Q: What does r²SCAN give for the 237Np Mössbauer spectrum of BaAc₂NpN₅ (space group Immm, orthorhombic)?
A: The Np isomer shift relative to NpAl₂ is -71 mm/s.

Q: What does r²SCAN give for the 237Np Mössbauer spectrum of AgMnNpS₄ (space group Imma, orthorhombic)?
A: The Np isomer shift relative to NpAl₂ is -4 mm/s.

Task: estimate the r2SCAN+rVV10 result for the 237Np Mössbauer spectrum of K₂NpBr₆ (space group P-31m, trigonal).
Answer: Np isomer shift relative to NpAl₂ -2 mm/s